Computed values

- hafnium tantalum carbide HfTa11C6 (P-3m1): r2SCAN density 14.79 g/cm³, energy above competing phases 8 meV/atom, cohesive energy 8.45 eV/atom, states at Fermi level 0.17 per eV per atom
- Fd-3m YPt2 (111) on top of P6/mmm NbAu2 (10-10): r2SCAN+rVV10 work of separation 4.16 J/m², shortest distance across 2.68 Å, contact potential 0.83 eV
- ordered Zn0.2Hg0.8S0.2Se0.2Te0.6 (Cm): r2SCAN lowest optical phonon at the zone centre (negative if imaginary) 17.30 cm⁻¹
- Co-Cu-In compound Co4CuIn5 (P4/mmm): PET-OMat-S (machine-learned potential) bulk modulus 107 GPa